Simulation summary

Formula, Space group, Theory, Result
Au3La2Si, "Pmm2, #25", r2SCAN, nearest-neighbour Au–Si distance 2.49 Å; minimum Au–Au interatomic distance 2.77 Å; nearest-neighbour La–Au distance 3.20 Å
ZnCu2Ca2, "Immm, #71", r2SCAN, nearest-neighbour Cu–Zn distance 2.51 Å; nearest-neighbour Ca–Cu distance 3.07 Å
Sc4B3C4, Cmmm, r2SCAN, nearest-neighbour B–C distance 1.46 Å; nearest-neighbour Sc–C distance 2.11 Å
Na3AsS3, P213, r2SCAN, nearest-neighbour As–S distance 2.26 Å; nearest-neighbour Na–S distance 2.83 Å
VPb3Cl8, "C222, #21", r2SCAN+U+rVV10, nearest-neighbour V–Cl distance 2.51 Å; nearest-neighbour Pb–Cl distance 2.83 Å
CrP3O9, "Cc, #9", r2SCAN+U, nearest-neighbour P–O distance 1.48 Å; nearest-neighbour Cr–O distance 1.96 Å
Ni2La2Sr, "P4/mbm, #127", r2SCAN, minimum Ni–Ni interatomic distance 2.53 Å; nearest-neighbour La–Ni distance 2.96 Å; nearest-neighbour Sr–Ni distance 3.27 Å
TiNbMoAl, P4mm, r2SCAN, nearest-neighbour Ti–Mo distance 2.72 Å; nearest-neighbour Nb–Mo distance 2.75 Å; nearest-neighbour Ti–Al distance 2.80 Å
SrBa, "P2_1/m, #11", r2SCAN, nearest-neighbour Ba–Sr distance 4.23 Å
Ga4LaCa, "Immm, #71", r2SCAN, minimum Ga–Ga interatomic distance 2.46 Å; nearest-neighbour Ca–Ga distance 3.26 Å; nearest-neighbour La–Ga distance 3.29 Å
InAgRuSc, "F-43m, #216", r2SCAN, nearest-neighbour Ru–In distance 2.84 Å; nearest-neighbour Sc–Ag distance 2.84 Å; nearest-neighbour Sc–Ru distance 2.84 Å
GaZnRuNi, "Pmmm, #47", r2SCAN, nearest-neighbour Ni–Zn distance 2.53 Å; nearest-neighbour Ru–Ga distance 2.53 Å
AlGaZnTe3Se, "P1, #1", r2SCAN+rVV10, nearest-neighbour Al–Se distance 2.41 Å; nearest-neighbour Ga–Se distance 2.45 Å; nearest-neighbour Zn–Se distance 2.48 Å; nearest-neighbour Ga–Te distance 2.62 Å
Sc8Ge3SeS4, "R-3m, #166", r2SCAN, nearest-neighbour Sc–S distance 2.64 Å; nearest-neighbour Sc–Ge distance 2.67 Å; nearest-neighbour Sc–Se distance 2.73 Å
Ti4Co7Sn6, R-3m, r2SCAN, nearest-neighbour Co–Sn distance 2.51 Å; nearest-neighbour Ti–Co distance 2.52 Å
Hg2Rb3Br7, "Cmmm, #65", r2SCAN+rVV10, nearest-neighbour Hg–Br distance 2.68 Å; nearest-neighbour Rb–Br distance 3.54 Å
Cs2LiCuCl6, I4/mmm, r2SCAN+rVV10, nearest-neighbour Cu–Cl distance 2.19 Å; nearest-neighbour Li–Cl distance 2.26 Å; nearest-neighbour Cs–Cl distance 3.54 Å
V2Nb4C3As3, "C2/c, #15", r2SCAN, nearest-neighbour V–C distance 2.11 Å; nearest-neighbour Nb–C distance 2.20 Å; nearest-neighbour V–As distance 2.60 Å
TiNa2I6, "P2_1/c, #14", r2SCAN+rVV10, nearest-neighbour Ti–I distance 2.76 Å; nearest-neighbour Na–I distance 3.18 Å
Cu2Co3Y, "P6/mmm, #191", r2SCAN, minimum Co–Co interatomic distance 2.44 Å; nearest-neighbour Co–Cu distance 2.49 Å; nearest-neighbour Y–Cu distance 2.81 Å
Pb3Mn3TeO14P2, "P321, #150", r2SCAN+U, nearest-neighbour P–O distance 1.52 Å; nearest-neighbour Te–O distance 1.93 Å; nearest-neighbour Mn–O distance 2.02 Å; nearest-neighbour Pb–O distance 2.34 Å
SrRhCd2, Cmcm, r2SCAN, nearest-neighbour Rh–Cd distance 2.78 Å; nearest-neighbour Sr–Rh distance 3.04 Å
SnAlAu4Cu2, "R-3m, #166", r2SCAN, nearest-neighbour Au–Al distance 2.61 Å; nearest-neighbour Cu–Au distance 2.67 Å; nearest-neighbour Au–Sn distance 2.84 Å
Li2SH2Se, "Pm, #6", r2SCAN, nearest-neighbour H–S distance 1.34 Å; nearest-neighbour H–Se distance 1.47 Å; nearest-neighbour Li–S distance 2.50 Å